Calculated properties

Compound  Space group  System  experimental value  Method  Remark  Result
Ca6Tl5F2  #139  wavelength: 633, thickness: 10  -  r2SCAN+rVV10  -  least plasma energy over polarisations 0.27 eV; reflectance at 633 nm 80 %; plasmonic quality −ε1/ε2 at 633 nm 2.03; lightness L* 86; redness a* 2; yellowness b* 25
MnAs  #129  -  MnAs (NiAs type, P63/mmc): ordered moment = 3.5 μB (powder, for Mn, 130 K, magnetic form factor extrapolated to zero scattering vector, neutron diffraction); MnAs (P63/mmc): saturation magnetisation = 1.09 T (low temperature, T to 0 K)  r2SCAN  -  largest atomic moment 3.63 μB; magnetisation 0.00 T; size of the spin polarisation at Fermi level 0.0 %; lead of parallel spins over the best other order -98.9 meV per magnetic atom
Ta3VCoOs3  #166  -  -  r2SCAN  -  density 16.67 g/cm³; cohesive energy 7.51 eV/atom; states at Fermi level 0.50 per eV per atom
Nb4CN2  I4/mmm  -  -  optB88-vdW  -  density of states within about 0.2 eV of the Fermi level 0.477 states/eV per atom
CuNbOCl4  #5  -  -  r2SCAN+D4  -  net moment 0.0 μB/atom
ZrMoSi2  R-3m  -  -  PBEsol  -  density of states within about 0.2 eV of the Fermi level 0.633 states/eV per atom; mean Fermi velocity 3.489 10⁵ m/s; shear modulus (Hill average) 43.33 GPa; Young's modulus (Hill average) 118.6 GPa; elastic constant C11 219.1 GPa; elastic constant C12 101.9 GPa
Cd2P2Se6  #148  -  -  r2SCAN+rVV10  -  static permittivity 12
V7O8  #121  -  -  r2SCAN+U  -  density 5.23 g/cm³; energy above competing phases 25 meV/atom; states at Fermi level 0.40 per eV per atom
ScVGaAs  #31  -  -  LDA  doubtful: it includes the strain energy of another functional's geometry  energy of formation -0.6 eV/atom
2H-LiNbS2  #194  -  -  PBEsol  without LO-TO splitting  top optical phonon 469 cm-1
GdCrRu4Si3  #129  -  -  r2SCAN  -  shear modulus 100 GPa; Young's modulus 254 GPa
WMnP  #62  double counting: fixed, kelvin: 600  -  PBEsol+DMFT at 600 K with a fixed double counting, paramagnetic  -  paramagnet's gap by DMFT 0.0 eV; mass enhancement by DMFT 1.9; electronic heat capacity coefficient γ by DMFT, per formula unit 14.5 mJ/(mol K²); paramagnet's largest lasting local moment along one axis by DMFT 0.8 μB; largest instantaneous local moment along one axis by DMFT 2.07 μB